Computed values

With r2SCAN, we obtain for the (100) face of InIrFeTi in F-43m, cubic (outermost layer FeIr, subsurface TiIn) a work function of 4.56 eV.
With r2SCAN, we obtain for the (0001) face of Pt3B in P6322, hexagonal a work function of 5.60 eV.
Calculations on the (100) face of Mo3Y2Ge4 in P21/c, monoclinic with r2SCAN yield a work function of 4.11 eV.
With r²SCAN+SOC, we obtain for the (001) face of InMgCa in P4/nmm, tetragonal (d_slab = 16.4 Å) a work function of 2.90 eV.